Simulation summary

Compound & Space group & Functional & Result & observed \\
\hline
TbCuS₂ & P2₁/c & r2SCAN meta-GGA & vibrational entropy (50 K) 15.2 J/(mol K); vibrational entropy (100 K) 45.2 J/(mol K); vibrational entropy (200 K) 96.4 J/(mol K); vibrational entropy (298 K) 132.0 J/(mol K); vibrational entropy (600 K) 198.8 J/(mol K); vibrational entropy (1000 K) 249.2 J/(mol K) & - \\
Zr₂CoS₄ & Cm & PBEsol+DMFT & electronic heat capacity coefficient γ 16.793 mJ/(mol K²) & - \\
CrFe₂ZnN & P4/mmm & PBEsol+DMFT & electronic heat capacity coefficient γ 79.65 mJ/(mol K²) & - \\
Ca₃CuIn₃Ge₂ & P6̄2m & r2SCAN meta-GGA & energy above hull 20 meV/atom; cohesive energy 3.35 eV/atom; states at Fermi level 0.20 per eV per atom; unenhanced Sommerfeld coefficient 4.23 mJ/(mol K²); density 5.43 g/cm³ & - \\
EuSn₃ & Pm3̄m & r2SCAN meta-GGA & energy above hull 0.0 meV/atom; cohesive energy 3.46 eV/atom; states at Fermi level 0.31 per eV per atom; unenhanced Sommerfeld coefficient 2.92 mJ/(mol K²); density 7.84 g/cm³; formation energy with spin-orbit coupling -0.477 eV/atom & formation enthalpy = -50.48 kcal/mol (AuCu3 type) \\
MgZn4 & Cmcm & r2SCAN meta-GGA & energy above hull 80 meV/atom; cohesive energy 1.54 eV/atom; states at Fermi level 0.24 per eV per atom; unenhanced Sommerfeld coefficient 2.80 mJ/(mol K²); density 6.08 g/cm³ & - \\
ScMg₂In & Amm2 & r2SCAN meta-GGA & energy above hull 29 meV/atom; cohesive energy 2.73 eV/atom; states at Fermi level 0.42 per eV per atom; unenhanced Sommerfeld coefficient 3.96 mJ/(mol K²); density 3.88 g/cm³ & - \\
Sc₆Co₂Zn & Immm & r2SCAN meta-GGA & energy above hull 39 meV/atom; cohesive energy 4.10 eV/atom; states at Fermi level 1.05 per eV per atom; unenhanced Sommerfeld coefficient 22.41 mJ/(mol K²); density 4.32 g/cm³ & - \\
Y₂Co₂In₃ & C2/m & r2SCAN meta-GGA & energy above hull 153 meV/atom; cohesive energy 3.85 eV/atom; states at Fermi level 0.52 per eV per atom; unenhanced Sommerfeld coefficient 8.68 mJ/(mol K²); density 7.18 g/cm³ & - \\
PbHo₅Te₄ & I4/m & r²SCAN+rVV10, harmonic & top of the phonon spectrum by r2SCAN 151 cm⁻¹; vibrational entropy at 298 K by r2SCAN 460 J/(mol K); most imaginary phonon (negative, or 0 if there is none) by r2SCAN 0 cm⁻¹; root-mean-square displacement of Te along one axis at 0 K by r2SCAN 0.0371 Å; mean frequency of Te's vibrations by r2SCAN 117 cm⁻¹; mean force constant of Te by r2SCAN 113 N/m & - \\
HfTiBiAs & P-6m2 & r2SCAN meta-GGA & energy above hull 42 meV/atom; cohesive energy 4.75 eV/atom; states at Fermi level 0.33 per eV per atom; unenhanced Sommerfeld coefficient 3.12 mJ/(mol K²); density 10 g/cm³; formation energy with spin-orbit coupling -0.693 eV/atom & - \\
AuCu₄Ni₂ & P1̄ & PBEsol+DMFT & electronic heat capacity coefficient γ 11.781 mJ/(mol K²) & - \\
MgIn & Pmma & r2SCAN meta-GGA & energy above hull 21 meV/atom; cohesive energy 2.17 eV/atom; states at Fermi level 0.32 per eV per atom; unenhanced Sommerfeld coefficient 1.52 mJ/(mol K²); density 5.06 g/cm³ & - \\
MnWSe₄ & P2/c & PBEsol+DMFT & electronic heat capacity coefficient γ 51.720 mJ/(mol K²) & - \\
V₂Ir₃In & P4/mmm & PBEsol+DMFT & electronic heat capacity coefficient γ 17.430 mJ/(mol K²) & - \\
HfCrP & P6̄2m & PBEsol+DMFT & electronic heat capacity coefficient γ 6.153 mJ/(mol K²) & - \\
ordered ScGa₀.₅Al₁.₅ & Fmmm & r2SCAN meta-GGA & energy above hull 33 meV/atom; cohesive energy 4.15 eV/atom; states at Fermi level 0.35 per eV per atom; unenhanced Sommerfeld coefficient 2.46 mJ/(mol K²); density 3.71 g/cm³ & - \\
LaPdAuZn & R3m & r2SCAN meta-GGA & energy above hull 35 meV/atom; cohesive energy 3.98 eV/atom; states at Fermi level 0.48 per eV per atom; unenhanced Sommerfeld coefficient 4.52 mJ/(mol K²); density 9.84 g/cm³; formation energy with spin-orbit coupling -0.753 eV/atom & - \\
Mg₂AgAlS₄ & I4̄2m & DFT (PBEsol) & lowest optical phonon at the zone centre (negative if imaginary) 59.61 cm⁻¹; mean linear thermal expansion coefficient at 300 K 3.982 10⁻⁶/K; mean Grüneisen parameter at 300 K 0.461; heat capacity at constant pressure at 300 K 175.52 J/(mol K); entropy at 298.15 K 229.68 J/(mol K) & - \\
MgZrCuAu & F-43m & r2SCAN meta-GGA & energy above hull 4 meV/atom; cohesive energy 4.10 eV/atom; states at Fermi level 0.41 per eV per atom; unenhanced Sommerfeld coefficient 3.88 mJ/(mol K²); density 8.95 g/cm³; formation energy with spin-orbit coupling -0.440 eV/atom & - \\
PdGe & F4̄3m & PBEsol+DMFT & electronic heat capacity coefficient γ 2.134 mJ/(mol K²) & - \\
AgNi₂Ga & P4/mmm & PBEsol+DMFT & electronic heat capacity coefficient γ 3.092 mJ/(mol K²) & - \\
Ag₄AuZn₅ & P4/mmm & r2SCAN meta-GGA & energy above hull 24 meV/atom; cohesive energy 2.30 eV/atom; states at Fermi level 0.22 per eV per atom; unenhanced Sommerfeld coefficient 5.3 mJ/(mol K²); density 10.23 g/cm³; formation energy with spin-orbit coupling -0.074 eV/atom & - \\
Ca₈In & I4/mmm & r2SCAN meta-GGA & energy above hull 59 meV/atom; cohesive energy 2.23 eV/atom; states at Fermi level 0.69 per eV per atom; unenhanced Sommerfeld coefficient 14.58 mJ/(mol K²); density 2.10 g/cm³ & - \\
SrPdZn₂ & Cmcm & r2SCAN meta-GGA & energy above hull 13 meV/atom; cohesive energy 2.69 eV/atom; states at Fermi level 0.54 per eV per atom; unenhanced Sommerfeld coefficient 5.08 mJ/(mol K²); density 6.26 g/cm³ & - \\
WMn₂Si & Fm3̄m & r2SCAN meta-GGA & lowest optical phonon at the zone centre (negative if imaginary) 202.3 cm⁻¹; mean linear thermal expansion coefficient at 300 K 6.029 10⁻⁶/K; mean Grüneisen parameter at 300 K 1.786; heat capacity at constant pressure at 300 K 88.16 J/(mol K); entropy at 298.15 K 90.12 J/(mol K) & - \\
La₂Rh₂H₅ & Imma & r2SCAN meta-GGA & energy above hull 27 meV/atom; cohesive energy 4.01 eV/atom; states at Fermi level 0.34 per eV per atom; unenhanced Sommerfeld coefficient 7.20 mJ/(mol K²); density 7.58 g/cm³ & - \\
Ti₆Si₂BC & C2/m & PBEsol+DMFT & electronic heat capacity coefficient γ 18.44 mJ/(mol K²) & - \\
Rh₃Al & I4/mmm & r2SCAN meta-GGA & energy above hull 67 meV/atom; cohesive energy 5.49 eV/atom; states at Fermi level 0.66 per eV per atom; unenhanced Sommerfeld coefficient 6.16 mJ/(mol K²); density 10.2 g/cm³ & Rh3Al (phase not stated): density = 10.089 g/cm³ (X-ray) \\
Sc₄Ni₂PtCu & R3̄m & r2SCAN meta-GGA & energy above hull 9 meV/atom; cohesive energy 5.02 eV/atom; states at Fermi level 0.55 per eV per atom; unenhanced Sommerfeld coefficient 10.48 mJ/(mol K²); density 7.01 g/cm³; formation energy with spin-orbit coupling -0.641 eV/atom & - \\
WMo₂Te₄S₂ & P3m1 & r²SCAN+rVV10 & energy above hull 92 meV/atom; cohesive energy 4.48 eV/atom; states at Fermi level 0.06 per eV per atom; unenhanced Sommerfeld coefficient 1.26 mJ/(mol K²); density 7.45 g/cm³; formation energy with spin-orbit coupling -0.403 eV/atom & - \\
Ca₃Zn₄Al₂ & C2/m & r2SCAN meta-GGA & energy above hull 21 meV/atom; cohesive energy 2.46 eV/atom; states at Fermi level 0.43 per eV per atom; unenhanced Sommerfeld coefficient 9.09 mJ/(mol K²); density 3.70 g/cm³ & - \\